[HSE06] V2Te2O9 [P21/c], C on O's site, site 4e at 0.19 0.64 0.95: E(4+/3+) - E_VBM = 2.28 eV, E_CBM - E(4+/3+) = 0.96 eV, E(+/0) - E_VBM = 2.70 eV, donor ionization energy (+/0) = 0.53 eV, E(0/2−) - E_VBM = 2.81 eV, E_CBM - E(0/2−) = 0.42 eV
[r2SCAN with HSE06 band edges] Hf2ZrPt4Sb4 [I-42m, no. 121], Hf monovacancy: acceptor ionization energy (0/−) = 0.19 eV, E_CBM - E(0/−) = 1.27 eV, E(−/2−) - E_VBM = 0.35 eV, E_CBM - E(−/2−) = 1.11 eV, E(2−/3−) - E_VBM = 0.53 eV, E_CBM - E(2−/3−) = 0.93 eV
[HSE06] SrLa2S2F4 [I4/mmm], F on S's site (remark: further charges may be stable): E(+/0) - E_VBM = 2.70 eV, donor ionization energy (+/0) = 0.04 eV
[HSE06] MgZrN2 [I4_1/amd, no. 141], Nb on the Zr site: E(+/0) - E_VBM = 1.60 eV, donor ionization energy (+/0) = 0.00 eV
[DD-RSH-CAM] lead sesquioxide (Pb2O3) [P2_1/c, no. 14], C on the O site, 4e site (0.06, 0.07, 0.36): E(4+/3+) - E_VBM = 0.71 eV, E_CBM - E(4+/3+) = 1.70 eV, E(3+/2+) - E_VBM = 0.80 eV, E_CBM - E(3+/2+) = 1.61 eV
[HSE06] Bi2O2(SO4) [C2/c], N on O's site, site 8f at 0.09 0.36 0.78: E(+/0) - E_VBM = 0.31 eV, donor ionization energy (+/0) = 3.72 eV, acceptor ionization energy (0/−) = 0.83 eV, E_CBM - E(0/−) = 3.20 eV
[DD-RSH-CAM] Ti2RhIrAs2 [Pm, no. 6], Rh monovacancy, Wyckoff position 1a (0.19, 0, 0.56) (remark: further charges may be stable): E(+/0) - E_VBM = 0.81 eV, donor ionization energy (+/0) = 0.75 eV, acceptor ionization energy (0/−) = 0.83 eV, E_CBM - E(0/−) = 0.73 eV
[HSE06] rock-salt magnesium oxide, N on the O site: E(+/0) - E_VBM = 1.06 eV, donor ionization energy (+/0) = 5.48 eV, acceptor ionization energy (0/−) = 2.47 eV, E_CBM - E(0/−) = 4.08 eV